BaW2TeO9 [P21], point defect v_Te
functional: r2SCAN with HSE06 band edges
zero-phonon line energy E_ZPL for capture of an electron by the defect with charge -3: 2.32 eV
Franck–Condon shift for electron capture at charge -3: 1.54 eV
mean phonon energy ħω for electron capture at q = -3: 52 meV
lower bound on the HR factor for electron capture at charge -3: 29.9
classical electron capture barrier for charge state -3: 0.10 eV
photoluminescence peak energy for radiative recombination of a conduction-band electron with the defect in charge state -3: 0.78 eV

Zn(0001) on TiO2-ended BaTiO3(001) (cubic perovskite structure)
functional: r2SCAN+rVV10
remark: this method failed a lab check: a work of adhesion's change between two substrates
reversible work per unit area to separate the interface into two free surfaces: 0.74 J/m^2
metal–substrate work of adhesion Wa (not exceeding 2σ_metal): 0.74 J/m^2

Zr3O3N2 [Cmcm], point defect v_O, 8f (0, 0.04, 0.12), growth conditions giving the lowest defect formation energy
functional: r2SCAN with HSE06 band edges
remark: further charges may be stable
defect formation energy of the +2 charge state for EF at the valence band edge: -2.82 eV
defect formation energy of the 0 charge state for EF at the valence band edge: 2.34 eV

Y3NiRh2 [P-3m1]
functional: r²SCAN
distance between the nearest yttrium and nickel atoms: 2.93 Å
distance between the nearest yttrium and rhodium atoms: 2.93 Å

Ti4GeSi3 [P21/m]
functional: r²SCAN
mean coefficient of linear thermal expansion at 1000 K: 10.1 ppm/°C
mean coefficient of linear thermal expansion at 1300 K: 10.2 ppm/°C

ZrTe4 [P21/m]
functional: r2SCAN+rVV10
layer exfoliation energy: 18.5 meV Å⁻²

LiCo6Ge6 [P6/mmm]
functional: r²SCAN
E_hull: 20 meV/atom
atomisation energy per atom: 4.21 eV per atom
mass density: 8.06 g/cm^3
experimental value: density 7.67 g/cm³

Cs2PdSe2 [Pbam]
functional: HISS
arithmetic mean of the Voigt and Reuss shear moduli: 10.71 GPa
E_VRH: 28.55 GPa
maximum zone-centre phonon frequency ω_max of the modelled cell: 243.5 cm⁻¹
Voigt-Reuss-Hill Poisson ratio ν_VRH: 0.333
polycrystalline P-wave velocity: 2.813 km s⁻¹
transverse acoustic velocity vT in polycrystalline form: 1.407 km s⁻¹

La2MnCo17Ge4Si4 [Fmmm], double counting: fixed, bands: pbesol, kelvin: 600
functional: PBEsol+DMFT at 600 K with a fixed double counting
spectral weight on magnetic ions normalised to the total at the poorer edge of the DMFT energy gap, assigned 0 if there is no gap or a broad band sets it: 0.00 %

Cs3Pt2Hg7 [I4/mmm]
functional: r2SCAN+rVV10
remark: with spin-orbit coupling
energy relative to competing phases: 32 meV/atom

Ca2Pd5Zn2Bi [P4/mbm]
functional: r²SCAN
DOS at the Fermi level: 0.21 per eV per atom

Pt2SeS [P-4m2]
functional: r²SCAN
E_hull: 23 meV/atom
atomisation energy per atom: 4.66 eV per atom
mass density: 10.34 g/cm^3
energy of formation including the spin-orbit interaction: -0.415 eV per atom

Sr2SnSe2S2 [P21/m]
functional: r2SCAN+rVV10
E_hull: 40 meV/atom
atomisation energy per atom: 4.27 eV per atom
mass density: 4.41 g/cm^3
energy of formation including the spin-orbit interaction: -1.571 eV per atom

Ga2Se5 [I4/m]
functional: r2SCAN+rVV10
elastic tensor component C16: -3.3 GPa

MnSc2S4 [Fd-3m]
functional: r²SCAN
manganese 3d occupation number per atom: 5.3
occupied Mn 3d band center relative to the valence band maximum: -2.49 eV
scandium 3d occupation number per atom: 1.6
sulfur 3p occupation number per atom: 4.9
occupied S 3p band center relative to the valence band maximum: -2.42 eV

YCuSe2 [P2/m], point defect Y_Cu, at the chemical potential limit most favorable to the defect
functional: r2SCAN with HSE06 band edges
remark: further charges may be stable
defect formation energy of the +2 charge state for EF at the valence band edge: 1.32 eV
defect formation energy of the +1 charge state for EF at the valence band edge: 2.75 eV

SrCrO(AsO4) [C2/c]
functional: r2SCAN+U
Cr quadrupolar coupling constant CQ (absolute value): 56.6 MHz
position of the highest-frequency peak in the chromium NQR spectrum: 28.4 MHz
principal EFG component Vzz at the As site: 1.56 ×10²¹ V/m²
ηQ(As): 0.46
As quadrupolar coupling constant CQ (absolute value): 11.7 MHz
position of the highest-frequency peak in the arsenic NQR spectrum: 6.06 MHz

amorphous Hf0.6Y0.22Al0.18O1.309N0.327
functional: r2SCAN+rVV10
remark: a learned potential made the glass; this method failed its lab check; its conductivities tend to be low
κAF at 600 K: 0.936 W/mK

BaNi2Ge2 [I4/mmm]
functional: r²SCAN
avg. Bader vol. (Ba): 26.5 Å^3
avg. Bader vol. (Ni): 15.2 Å^3
avg. Bader vol. (Ge): 22.4 Å^3

KNaNbCl6 [P-31c]
functional: r2SCAN+rVV10
E_hull: 39 meV/atom
atomisation energy per atom: 3.73 eV per atom
mass density: 2.38 g/cm^3

BaO [P63/mmc]
functional: SCAN+rVV10
average volume per atom: 25 Å³/atom

(130)-oriented Ca4GeSe5 surface [I4], Ca4GeSe5 termination above Ca4GeSe5
functional: r2SCAN+rVV10
surface energy γ: 0.5 J/m^2

NbCr3 [Immm], cell parameters taken from VCr3
functional: r²SCAN
⟨dNN⟩: 2.448 Å
average distance from the Nb site to its 8 nearest neighbors: 2.500 Å

zinc-blende GaSb
functional: r2SCAN+rVV10
mean coefficient of linear thermal expansion at 1000 K: 6.9 ppm/°C
mean coefficient of linear thermal expansion at 1300 K: 6.9 ppm/°C

FeRh6B3 [Cm]
functional: r²SCAN
mass density: 10.27 g/cm^3
energy relative to competing phases: 40 meV/atom
atomisation energy per atom: 5.88 eV per atom
electronic DOS g(EF): 0.68 per eV per atom

BaAl2Ge2 [I4/mmm]
functional: r²SCAN
superconducting Tc (mu* = 0.10): 0.22 K
superconducting Tc (mu* = 0.16): 0.00 K

orthorhombic IrGe(001) on top of fergusonite GdNbO4(010)
functional: r2SCAN+rVV10
remark: this method failed a lab check: work of separation
work per unit area to separate the interface into two free surfaces: 0.70 J/m^2

GaAlS3 [Cc], holes
functional: HSE06 with spin–orbit coupling
maximum PF/τ at 300 K: 13 ×10¹⁰ W/(m K² s)
maximum PF/τ at 600 K: 26 ×10¹⁰ W/(m K² s)
maximum PF/τ at 900 K: 33 ×10¹⁰ W/(m K² s)

NiAuSe2 [P63/mmc]
functional: r²SCAN
wavelength of the reflectance dip: 670 nm
reflectance at the dip: 31 %

amorphous Ge18Sb9Se73
functional: r2SCAN+D3
remark: a learned potential made the glass
formation energy per atom: -0.131 eV per atom

Cd4Zn2SeS3Te2 [C2], under biaxial strain of -4.5% in the (001) plane, other dimensions fixed
functional: Stillinger-Weber (force field)
strain energy per atom: 49.02 meV/atom
average in-plane normal stress (+ tensile, − compressive): -7.486 GPa

Ti3S4Te2 [P3m1]
functional: r2SCAN+D3(BJ)
average volume per atom: 22 Å³/atom